Calculated properties

Calculations on Cs2MnSnS4 (Fddd, orthorhombic) with r²SCAN+rVV10 yield a Weiss temperature θW of -15 K.
Calculations on Zr2VMnGe2 (P-4m2, tetragonal) with MACE-MPA-0 (machine-learned potential) yield a Hill shear modulus of 68.36 GPa, an E_Hill of 175.7 GPa, a single-crystal elastic constant C11 of 177.8 GPa, a single-crystal elastic constant C12 of 117.8 GPa, a single-crystal elastic constant C13 of 86.93 GPa and a single-crystal elastic constant C33 of 300.6 GPa.